DFT results

We ran HISS on Zr6CSb (R-3) and found that its conventional cell volume (hexagonal axes) is 500.2 Å³ and its number of formula units Z is 3.
When CoAuInBi (Pmn2_1) is calculated with DFT (PBEsol), the unit-cell volume is 159.3 Å³, the number of formula units Z is 2 and the volume per atom is 19.91 Å³.